Within r2SCAN meta-GGA, LaScGa6 (P4/mmm) is found to have a mean imaginary dielectric constant ε₂ due to interband transitions at wavelengths of 800 to 2500 nm of 44. ZrAgZnIn (No. 47) was studied in r2SCAN meta-GGA, where its mean imaginary dielectric constant ε₂ due to interband transitions at wavelengths of 800 to 2500 nm equals 24. Within r2SCAN meta-GGA, Y5RuRh2 (No. 55) is found to have a mean imaginary dielectric constant ε₂ due to interband transitions at wavelengths of 800 to 2500 nm of 36. Within r2SCAN meta-GGA, CaCu2Al3 (No. 63) is found to have a mean imaginary dielectric constant ε₂ due to interband transitions at wavelengths of 800 to 2500 nm of 30. TbSb2 (Cmce) was studied in r2SCAN+rVV10, where its mean imaginary dielectric constant ε₂ due to interband transitions at wavelengths of 800 to 2500 nm equals 24. LaZn2Ga2 (P4/nmm) was studied in r2SCAN meta-GGA, where its mean imaginary dielectric constant ε₂ due to interband transitions at wavelengths of 800 to 2500 nm equals 28. Sr5Ca2Sn3N2 (No. 65) was studied in r2SCAN meta-GGA, where its mean imaginary dielectric constant ε₂ due to interband transitions at wavelengths of 800 to 2500 nm equals 7.7. Ca2In2Ga (No. 12) was studied in r2SCAN meta-GGA, where its mean imaginary dielectric constant ε₂ due to interband transitions at wavelengths of 800 to 2500 nm equals 23. Within r2SCAN+rVV10, Ba2Ag3AuBi4 (P-4m2) is found to have a mean imaginary dielectric constant ε₂ due to interband transitions at wavelengths of 800 to 2500 nm of 19. Within r2SCAN meta-GGA, MgPt6Ga8 (No. 148) is found to have a mean imaginary dielectric constant ε₂ due to interband transitions at wavelengths of 800 to 2500 nm of 21. Ir4GeSi3 (Pm) was studied in r2SCAN meta-GGA, where its mean imaginary dielectric constant ε₂ due to interband transitions at wavelengths of 800 to 2500 nm equals 8.4. Hf2TiAlN (P4/mmm) was studied in r2SCAN meta-GGA, where its mean imaginary dielectric constant ε₂ due to interband transitions at wavelengths of 800 to 2500 nm equals 34.